DFT results

| Crystal | Space group | System | Theory | Remark | Mean electron mass [electron masses] | experiment |
|---|---|---|---|---|---|---|
| W2Mo2SSe7 | P3m1 | +1% biaxial strain in the (0001) plane | LDA | - | 0.66 | - |
| rhombohedral zinc hafnium tin oxide (Zn2HfSnO6) | R3, rhombohedral | (1,1) superlattice | HSE06 | - | 0.32 | - |
| rhombohedral magnesium cadmium selenide (MgCdSe2) | R3m, rhombohedral | - | r²SCAN+rVV10 | - | 0.16 | - |
| monoclinic strontium calcium cadmium oxide (SrCa3Cd2O6) | C2, monoclinic | - | r2SCAN | - | 0.34 | - |
| tetragonal C4H6FN3Zn | I-42d, tetragonal | - | r²SCAN+rVV10 | - | 2.80 | - |
| orthorhombic Li12As2BiP | Imm2, orthorhombic | uniaxially strained by -1.2% along [010] | r²SCAN+D4 | - | 0.30 | - |
| monoclinic lithium rhodium neptunium selenide (Li3Rh2NpSe6) | C2/m, monoclinic | - | r2SCAN | - | 1.10 | - |
| rhombohedral CB4Cl6O | R3m, rhombohedral | +1.5% shear, axes [0001] and [11-20] | rVV10 | doubtful: two programs disagree under rVV10 | 2.14 | - |
| triclinic C10H4O4Pb | P-1, triclinic | - | r²SCAN+rVV10 | - | 4.90 | - |
| triclinic C10H14Br2Ru | P-1, triclinic | - | r²SCAN+rVV10 | - | 5.90 | - |
| orthorhombic yttrium indium oxide (YInO3) | Pnma, orthorhombic | - | PBEsol | - | 0.38 | - |
| Li2Fe2NpO6 | C2/m | - | r²SCAN+U | - | 12.00 | - |
| tetragonal Ba3BN3 | P4/mmm, tetragonal | - | r2SCAN | - | 0.45 | - |
| monoclinic samarium copper oxide (SmCu2O4) | C2/c, monoclinic | - | r2SCAN | - | 1.10 | - |
| tetragonal rubidium barium iron oxide (Rb2BaFeO4) | I-4, tetragonal | - | r²SCAN+U | - | 5.20 | - |
| monoclinic InSe | - | - | r²SCAN+rVV10 | - | 0.26 | InSe (phase not stated): electron mass = 0.143 m_e |
| triclinic C26H32F2S2 | P-1, triclinic | - | r²SCAN+rVV10 | - | 3.80 | - |
| Ca4Te3Se | Cmmm | - | r²SCAN+rVV10 | - | 0.38 | - |
| monoclinic potassium protactinium bromide (K3PaBr6) | P2_1/c, monoclinic | - | r²SCAN+rVV10 | - | 2.20 | - |
| Rb4K2OTe2 | I4/mmm | - | r²SCAN+D3(BJ)-ATM | - | 0.33 | - |
| GaV2O5 | C2/c | - | r²SCAN+U | - | 2.40 | - |
| monoclinic Y(TeO3)F | P2_1/m, monoclinic | - | r2SCAN | - | 1.50 | - |
| tetragonal scandium indium nitride (Sc4In3N7) | I4/mmm, tetragonal | I4/mmm ordering, 57% unlike pairs | vdW-DF-C09 | - | 0.29 | - |
| Rb2Zn2OSe2 | C2/m | - | HISS | - | 0.24 | - |